Computed values

compound	symmetry	functional	result
Ba4Au3Sn	Pmm2	r2SCAN	unit cell volume 282.6 Å³; number of atoms in the cell 8
tetragonal CuHg2InTe4	I-42m, no. 121	r2SCAN+rVV10	unit cell volume 515.0 Å³; number of formula units Z 2; volume per atom 32.19 Å³
Ga4NPAs2	P-4m2	PET-MAD-S 1.6 (machine-learned potential)	unit cell volume 150.9 Å³; number of formula units Z 1
tetragonal Cd2GeS4	I-4, no. 82	r2SCAN+rVV10	unit cell volume 326.3 Å³; number of atoms in the cell 14
tetragonal MgHgS2	P-4m2, no. 115	PBEsol+D3(BJ)	unit cell volume 93.10 Å³; number of formula units Z 1
fluorite-type cobalt disilicide	Fm-3m, no. 225	PBEsol	unit cell volume (Z = 4) 149.9 Å³; volume per atom 12.49 Å³
trigonal Sn2GeSeTe2	P-3m1, no. 164	PBEsol	unit cell volume 165.8 Å³; number of atoms in the cell 6; volume per atom 27.63 Å³
monoclinic rubidium dititanate (Rb2Ti2O5)	C2/m, no. 12	r2SCAN+U	unit cell volume (18 atoms) 300.1 Å³
NaSbS2	R-3	HSE06	unit cell volume (hexagonal axes) 1844 Å³; number of formula units Z 18
RbRaF6	P-3	PET-MAD-S 1.6 (machine-learned potential)	unit cell volume 388.4 Å³; number of formula units Z 3
tetragonal Pb2BiTaO6	P4/mmm, no. 123	PBE	unit cell volume 156.7 Å³; number of formula units Z 1
Ca2Rh2Sb	C2/c	r2SCAN	unit cell volume 438.3 Å³; number of atoms in the cell 20
CsCl-type MgAu	-	PBEsol	unit cell volume 34.60 Å³; number of atoms in the cell 2
tetragonal BaLaRuO4	I4mm, no. 107	MACE-MPA-0 (machine-learned potential)	unit cell volume (Z = 2) 209.5 Å³
hexagonal MoSeTe	P-6m2, no. 187	PBE+D3(BJ)	unit cell volume (Z = 2) 131.1 Å³
MgGaF3	Pm-3m	rev-vdW-DF2	unit cell volume 64.95 Å³; number of formula units Z 1